Calculations on Na1 P1 Ra1 S4 (P21/m) with r2SCAN+rVV10 shifted to the HSE06 gap yield an index of refraction at 589 nm for light polarized 38° from the c-axis of 2.05, a refractive index at 589 nm for light polarized along b of 2.09 and a real part of the refractive index at 589 nm with the electric field 26° off the a axis of 2.10.

Calculations on KTcCl5 (P-1) with r2SCAN+rVV10 shifted to the HSE06 gap yield an index of refraction at 589 nm for light polarized 18° from the c-axis of 2.16, a real part of the refractive index at 589 nm with the electric field 35° off the a axis of 2.18 and an index of refraction at 13° to the b-axis for a wavelength of 589 nm of 2.21.

Calculations on CaEu2TeO6 (R-3) with r2SCAN shifted to the HSE06 gap yield a refractive index for 589 nm light polarised normal to the c axis of 2.50 and a refractive index along the c axis at 589 nm of 2.46.

With r2SCAN+U shifted to the HSE06 gap, we obtain for Ac1 As1 Cr1 O6 (C2) an index of refraction at 589 nm for light polarized 32° from the c-axis of 1.99, a refractive index at 589 nm for light polarized along b of 2.09 and a real part of the refractive index at 589 nm with the electric field 34° off the a axis of 2.15.

Calculations on C9H6BrNO (P21/c) with r2SCAN+rVV10 shifted to the HSE06 gap yield a refractive index at 589 nm for light polarized along b of 1.59, an index of refraction at 589 nm for light polarized 16° from the c-axis of 1.89 and a real part of the refractive index at 589 nm with the electric field 22° off the a axis of 2.33.

With r2SCAN+rVV10 shifted to the HSE06 gap, we obtain for C26H42N4 (P-1) an index of refraction at 35° to the b-axis for a wavelength of 589 nm of 1.62, a real part of the refractive index at 589 nm with the electric field 20° off the a axis of 1.70 and an index of refraction at 589 nm for light polarized 43° from the c-axis of 1.77.

Calculations on Ra1 Te3 (P-421m) with r2SCAN+rVV10 shifted to the HSE06 gap yield a refractive index for 589 nm light polarised normal to the c axis of 3.94 and a refractive index along the c axis at 589 nm of 4.50.

Calculations on Cl8 Np1 Rb1 Zn2 (R-3) with r2SCAN+rVV10 shifted to the HSE06 gap yield a refractive index for 589 nm light polarised normal to the c axis of 1.73 and a refractive index along the c axis at 589 nm of 1.76.

With r2SCAN shifted to the HSE06 gap, we obtain for Li3LaPu2S6 (C2/m) a RI (λ = 589 nm, ⊥ ab plane) of 2.28, an index of refraction for a-polarized light (589 nm) of 2.52 and a refractive index at 589 nm for light polarized along b of 2.56.

With r2SCAN+rVV10 shifted to the HSE06 gap, we obtain for C10H18N4O2 (P21212) an index of refraction for a-polarized light (589 nm) of 1.64, a refractive index at 589 nm for light polarized along b of 1.65 and a refractive index along the c axis at 589 nm of 1.68.

With r2SCAN shifted to the HSE06 gap, we obtain for Mg1 S3 Zn2 (Cmc21) an index of refraction for a-polarized light (589 nm) of 2.24, a refractive index at 589 nm for light polarized along b of 2.24 and a refractive index along the c axis at 589 nm of 2.26.

With r2SCAN+U+rVV10 shifted to the HSE06 gap, we obtain for Cr1 I3 Rb1 (C2/c) an index of refraction at 589 nm for light polarized 40° from the c-axis of 2.00, a refractive index at 589 nm for light polarized along b of 2.06 and a real part of the refractive index at 589 nm with the electric field 34° off the a axis of 2.12.

Calculations on Ge1 O24 P6 Ti4 (R3) with r2SCAN+U shifted to the HSE06 gap yield a refractive index for 589 nm light polarised normal to the c axis of 1.89 and a refractive index along the c axis at 589 nm of 1.90.

With r2SCAN shifted to the HSE06 gap, we obtain for indium(III) sulfide (I41/amd) a refractive index for 589 nm light polarised normal to the c axis of 2.69 and a refractive index along the c axis at 589 nm of 2.72. Experimentally, In2S3 (γ, P-3m1) has a refractive index of 3.06 (300 K, As-doped) and a refractive index of 2.84 (300 K, Sb-doped).

Calculations on Fe1 Mg1 O4 V1 (P41) with r2SCAN+U shifted to the HSE06 gap yield a refractive index for 589 nm light polarised normal to the c axis of 2.62 and a refractive index along the c axis at 589 nm of 2.72.

Calculations on Mg2 Mn1 O6 W1 (R3) with r2SCAN+U shifted to the HSE06 gap yield a refractive index for 589 nm light polarised normal to the c axis of 2.21 and a refractive index along the c axis at 589 nm of 2.20.

With r2SCAN shifted to the HSE06 gap, we obtain for Eu1 Ge1 Li2 S4 (I-42m) a refractive index for 589 nm light polarised normal to the c axis of 2.33 and a refractive index along the c axis at 589 nm of 2.29.

Calculations on F5 Na1 Ru1 (C2/c) with r2SCAN shifted to the HSE06 gap yield a refractive index at 589 nm for light polarized along b of 1.60, a refractive index at 589 nm nearly normal to the bc plane of 1.65 and an index of refraction at 589 nm for light polarized 4° from the c-axis of 1.74.

Calculations on Rb3La2DySe6 (C2/m) with r2SCAN+rVV10 shifted to the HSE06 gap yield a RI (λ = 589 nm, ⊥ ab plane) of 2.28, a refractive index at 589 nm for light polarized along b of 2.43 and an index of refraction for a-polarized light (589 nm) of 2.43.

With r2SCAN shifted to the HSE06 gap, we obtain for Ba4 Ir2 O10 Zn1 (Cmc21) an index of refraction for a-polarized light (589 nm) of 2.24, a refractive index at 589 nm for light polarized along b of 2.31 and a refractive index along the c axis at 589 nm of 2.01.

Calculations on Ga1 La5 Te8 (I-4) with r2SCAN+rVV10 shifted to the HSE06 gap yield a refractive index for 589 nm light polarised normal to the c axis of 4.40 and a refractive index along the c axis at 589 nm of 4.21.

With r2SCAN shifted to the HSE06 gap, we obtain for O2 Pb1 Pt1 (Imma) an index of refraction for a-polarized light (589 nm) of 2.97, a refractive index at 589 nm for light polarized along b of 3.29 and a refractive index along the c axis at 589 nm of 3.50.

Calculations on Rb2 Se4 Sn1 U1 (P2/m) with r2SCAN+rVV10 shifted to the HSE06 gap yield a RI (λ = 589 nm, ⊥ ab plane) of 2.48, a refractive index at 589 nm for light polarized along b of 3.16 and an index of refraction for a-polarized light (589 nm) of 3.19.

Calculations on C10H7ClN4 (P-1) with r2SCAN+rVV10 shifted to the HSE06 gap yield a real part of the refractive index at 589 nm with the electric field 10° off the a axis of 1.55, an index of refraction at 36° to the b-axis for a wavelength of 589 nm of 2.07 and an index of refraction at 589 nm for light polarized 17° from the c-axis of 2.35.

With r2SCAN+U shifted to the HSE06 gap, we obtain for CuNiAlF6 (P-31c) a refractive index for 589 nm light polarised normal to the c axis of 1.59 and a refractive index along the c axis at 589 nm of 1.58.

With r2SCAN+U shifted to the HSE06 gap, we obtain for Co1 O5 Sr3 (I4/mcm) a refractive index for 589 nm light polarised normal to the c axis of 2.50 and a refractive index along the c axis at 589 nm of 3.48.

Calculations on Cs2 Ga6 Ge3 Te14 (P-3m1) with r2SCAN+rVV10 shifted to the HSE06 gap yield a refractive index for 589 nm light polarised normal to the c axis of 3.45 and a refractive index along the c axis at 589 nm of 3.29.

With r2SCAN+rVV10 shifted to the HSE06 gap, we obtain for Na3 Te6 Th1 Ti2 (C2/m) a 589 nm index of refraction with vibration direction nearly normal to (001) of 2.85, a real part of the refractive index at 589 nm with the electric field 31° off the a axis of 2.97 and an index of refraction at 31° to the b-axis for a wavelength of 589 nm of 3.32.

With r2SCAN shifted to the HSE06 gap, we obtain for Ag1 F6 Pb1 (P-1) an index of refraction at 53° to the b-axis for a wavelength of 589 nm of 1.70, a real part of the refractive index at 589 nm with the electric field 24° off the a axis of 1.80 and a 589 nm index of refraction with vibration direction nearly normal to (001) of 1.86.

Calculations on HP2-SiS2 (P21/c) with r2SCAN shifted to the HSE06 gap yield an index of refraction at 589 nm for light polarized 33° from the c-axis of 2.20, a refractive index at 589 nm for light polarized along b of 2.27 and a real part of the refractive index at 589 nm with the electric field 21° off the a axis of 2.28.

Calculations on Ba2CaWO6 (I4/m) with r2SCAN shifted to the HSE06 gap yield a refractive index for 589 nm light polarised normal to the c axis of 2.10 and a refractive index along the c axis at 589 nm of 2.11.

Calculations on AgZnPS4 (Pna21) with r2SCAN shifted to the HSE06 gap yield an index of refraction for a-polarized light (589 nm) of 2.48, a refractive index at 589 nm for light polarized along b of 2.53 and a refractive index along the c axis at 589 nm of 2.52.